DFT-r2SCAN run on ZrRhAs (F-43m) finished: conventional cell volume (12 atoms) = 223.9 Å³
r²SCAN+rVV10 run on CaCo2SiSn (I4mm, tetragonal) finished: conventional cell volume = 169.4 Å³, number of atoms in the cell = 10
vdW-DF run on B19 MoIr (Pmma, orthorhombic) finished: conventional cell volume (Z = 2) = 61.67 Å³
HSE12s run on Ba2Bi2O2Te3 (C2/m, monoclinic) finished: conventional cell volume = 550.1 Å³, number of atoms in the cell = 18
PET-OMATPES (a learned potential that was trained on r²SCAN), at its own relaxed structure and not DFT's run on Au2HfAl (Fm-3m, cubic) finished: conventional cell volume = 282.1 Å³, number of formula units Z = 4
DFT-r2SCAN run on ordered Sn0.5Ge0.5 (F222, orthorhombic) finished: conventional cell volume (24 atoms) = 556.6 Å³
r²SCAN+D3(BJ) run on Al2B3N5 (R3m, rhombohedral) finished: conventional cell volume (hexagonal axes) = 228.4 Å³, number of atoms in the cell = 30
PET-MAD-S 1.6 (machine-learned potential) run on LiSn2As2 (C2/m) finished: conventional cell volume = 235.4 Å³, number of formula units Z = 2
r²SCAN+rVV10 run on LiSiBO4 (I-4, tetragonal) finished: conventional cell volume = 130.3 Å³, number of formula units Z = 2
r²SCAN+U run on rutile GeO2 (P42/mnm) finished: conventional cell volume (6 atoms) = 55.86 Å³, volume per atom = 9.310 Å³
DFT-r2SCAN run on Ba8Ca (I4/mmm, tetragonal) finished: conventional cell volume = 1151 Å³, number of atoms in the cell = 18
PET-MAD-S 1.6 (machine-learned potential) run on LiCuIn2 (F-43m, cubic) finished: conventional cell volume (Z = 4) = 293.5 Å³, volume per atom = 18.34 Å³
r²SCAN+rVV10 run on GaAlTeS (P6_3mc, hexagonal) finished: conventional cell volume = 207.4 Å³, number of formula units Z = 2
GFN1-xTB (tight binding) run on ordered Ga0.5In0.5P (P3m1, trigonal) finished: conventional cell volume = 193.1 Å³, number of atoms in the cell = 8, volume per atom = 24.14 Å³
DFT-r2SCAN run on BaPd2Sb2 (P4/nmm, tetragonal) finished: conventional cell volume = 245.6 Å³, number of formula units Z = 2, volume per atom = 24.56 Å³
DFT-PBEsol run on Nd2Ti3O8I2 (Pbcn) finished: conventional cell volume (Z = 4) = 979.8 Å³